- Cd6TeS5 (P31m): PET-OMat-S+D3(BJ) (machine-learned potential) unit cell volume (12 atoms) 319.3 Å³, volume per atom 26.61 Å³
- HfZrO4 (Pc): GGA-PBEsol conventional cell volume (12 atoms) 133.4 Å³